DFT results

HSE06 with spin–orbit coupling run on Cu2Nb8O21 (space group C2/m, no. 12), p-type transport (remark: The holes are so heavy that they may hop rather than move in bands, which the calculation assumes) finished: Seebeck coefficient α for a doping density of 1e+18/cm³ at 300 K = 781 uV/K, Seebeck coefficient α for a doping density of 1e+19/cm³ at 300 K = 582 uV/K, Seebeck coefficient α for a doping density of 1e+20/cm³ at 300 K = 384 uV/K, Seebeck coefficient α for a doping density of 1e+21/cm³ at 300 K = 184 uV/K
r²SCAN with spin–orbit coupling run on CdZnTeSe (space group I2_12_12_1, no. 24), electrons as charge carriers finished: Seebeck coefficient α for a doping density of 1e+18/cm³ at 300 K = -212 uV/K, Seebeck coefficient α for a doping density of 1e+19/cm³ at 300 K = -72 uV/K
r²SCAN with spin–orbit coupling run on moganite (SiO2), electrons as charge carriers finished: Seebeck coefficient α for a doping density of 1e+18/cm³ at 300 K = -404 uV/K, Seebeck coefficient α for a doping density of 1e+19/cm³ at 300 K = -213 uV/K, Seebeck coefficient α for a doping density of 1e+20/cm³ at 300 K = -69 uV/K
r²SCAN with spin–orbit coupling run on PbSbO2Cl (space group Cmcm), holes finished: Seebeck coefficient α for a doping density of 1e+18/cm³ at 300 K = 610 uV/K, Seebeck coefficient α for a doping density of 1e+19/cm³ at 300 K = 412 uV/K, Seebeck coefficient α for a doping density of 1e+20/cm³ at 300 K = 216 uV/K, Seebeck coefficient α for a doping density of 1e+21/cm³ at 300 K = 58 uV/K
HSE06 with spin–orbit coupling run on K3Cu3P2 (space group R-3m, no. 166), electrons as charge carriers finished: Seebeck coefficient α for a doping density of 1e+18/cm³ at 300 K = -505 uV/K, Seebeck coefficient α for a doping density of 1e+19/cm³ at 300 K = -309 uV/K, Seebeck coefficient α for a doping density of 1e+20/cm³ at 300 K = -133 uV/K, Seebeck coefficient α for a doping density of 1e+21/cm³ at 300 K = -43 uV/K
r²SCAN with spin–orbit coupling run on NaCl-type ErP, p-type transport (remark: The undoped crystal's own electrons and holes change the coefficient by 10 μV/K or more up to 10²⁰ per cm³ at 300 K, up to 10²¹ at 600 K and up to 10²¹ at 900 K, and the second set's often at heavier doping and lower temperature too. Those values, of which some even have their sign reversed, hang on the overlap, and on giving electrons and holes the same relaxation time. r2SCAN can close a real gap. In the DFT code and without spin-orbit coupling, HSE06 gives these bands no gap) finished: Seebeck coefficient α for a doping density of 1e+18/cm³ at 300 K = -5 uV/K, Seebeck coefficient α for a doping density of 1e+19/cm³ at 300 K = -5 uV/K, Seebeck coefficient α for a doping density of 1e+20/cm³ at 300 K = -3 uV/K, Seebeck coefficient α for a doping density of 1e+21/cm³ at 300 K = 9 uV/K
HSE06 with spin–orbit coupling run on In2GeSe4 (space group C2/m, no. 12), p-type transport finished: Seebeck coefficient α for a doping density of 1e+18/cm³ at 300 K = 488 uV/K, Seebeck coefficient α for a doping density of 1e+19/cm³ at 300 K = 292 uV/K, Seebeck coefficient α for a doping density of 1e+20/cm³ at 300 K = 123 uV/K, Seebeck coefficient α for a doping density of 1e+21/cm³ at 300 K = 42 uV/K
r²SCAN with spin–orbit coupling run on Mg3Al2N4 (space group C2/c), holes finished: Seebeck coefficient α for a doping density of 1e+18/cm³ at 300 K = 658 uV/K, Seebeck coefficient α for a doping density of 1e+19/cm³ at 300 K = 460 uV/K, Seebeck coefficient α for a doping density of 1e+20/cm³ at 300 K = 265 uV/K, Seebeck coefficient α for a doping density of 1e+21/cm³ at 300 K = 94 uV/K
r²SCAN with spin–orbit coupling run on Bi3InTa4O16 (space group P1, no. 1), p-type transport finished: Seebeck coefficient α for a doping density of 1e+18/cm³ at 300 K = 659 uV/K, Seebeck coefficient α for a doping density of 1e+19/cm³ at 300 K = 461 uV/K, Seebeck coefficient α for a doping density of 1e+20/cm³ at 300 K = 265 uV/K, Seebeck coefficient α for a doping density of 1e+21/cm³ at 300 K = 83 uV/K
r²SCAN with spin–orbit coupling run on Rb2NaRhF6 (space group Fm-3m), electrons finished: Seebeck coefficient α for a doping density of 1e+18/cm³ at 300 K = -688 uV/K, Seebeck coefficient α for a doping density of 1e+19/cm³ at 300 K = -490 uV/K, Seebeck coefficient α for a doping density of 1e+20/cm³ at 300 K = -295 uV/K, Seebeck coefficient α for a doping density of 1e+21/cm³ at 300 K = -120 uV/K
HSE06 with spin–orbit coupling run on inverse perovskite Sr3GeO (space group Pnma, no. 62), electrons as charge carriers finished: Seebeck coefficient α for a doping density of 1e+18/cm³ at 300 K = -349 uV/K, Seebeck coefficient α for a doping density of 1e+19/cm³ at 300 K = -181 uV/K, Seebeck coefficient α for a doping density of 1e+20/cm³ at 300 K = -74 uV/K
HSE06 with spin–orbit coupling run on CaV2O2F8 (space group C2/m, no. 12), p-type transport finished: Seebeck coefficient α for a doping density of 1e+18/cm³ at 300 K = 749 uV/K, Seebeck coefficient α for a doping density of 1e+19/cm³ at 300 K = 550 uV/K, Seebeck coefficient α for a doping density of 1e+20/cm³ at 300 K = 352 uV/K, Seebeck coefficient α for a doping density of 1e+21/cm³ at 300 K = 159 uV/K
r²SCAN with spin–orbit coupling run on WO2F2 (space group Pmc2_1, no. 26), p-type transport finished: Seebeck coefficient α for a doping density of 1e+18/cm³ at 300 K = 629 uV/K, Seebeck coefficient α for a doping density of 1e+19/cm³ at 300 K = 430 uV/K, Seebeck coefficient α for a doping density of 1e+20/cm³ at 300 K = 232 uV/K, Seebeck coefficient α for a doping density of 1e+21/cm³ at 300 K = 53 uV/K
r²SCAN with spin–orbit coupling run on AsTeS2 (space group P1), holes (remark: The undoped crystal's own electrons and holes change the coefficient by 10 μV/K or more up to 10¹⁸ per cm³ at 900 K, and the second set's often at heavier doping and lower temperature too. Those values hang on the gap, and on giving electrons and holes the same relaxation time. r2SCAN usually makes a gap too narrow. HSE06 gives these bands a gap of 1.45 eV) finished: Seebeck coefficient α for a doping density of 1e+18/cm³ at 300 K = 580 uV/K, Seebeck coefficient α for a doping density of 1e+19/cm³ at 300 K = 383 uV/K, Seebeck coefficient α for a doping density of 1e+20/cm³ at 300 K = 198 uV/K, Seebeck coefficient α for a doping density of 1e+21/cm³ at 300 K = 54 uV/K
HSE06 with spin–orbit coupling run on La2Si2O7 (space group P2_1/c, no. 14), electrons as charge carriers finished: Seebeck coefficient α for a doping density of 1e+18/cm³ at 300 K = -411 uV/K, Seebeck coefficient α for a doping density of 1e+19/cm³ at 300 K = -219 uV/K, Seebeck coefficient α for a doping density of 1e+20/cm³ at 300 K = -88 uV/K
r²SCAN with spin–orbit coupling run on C2H3CuN4 (space group P2_1/c, no. 14), p-type transport finished: Seebeck coefficient α for a doping density of 1e+18/cm³ at 300 K = 718 uV/K, Seebeck coefficient α for a doping density of 1e+19/cm³ at 300 K = 520 uV/K, Seebeck coefficient α for a doping density of 1e+20/cm³ at 300 K = 321 uV/K, Seebeck coefficient α for a doping density of 1e+21/cm³ at 300 K = 124 uV/K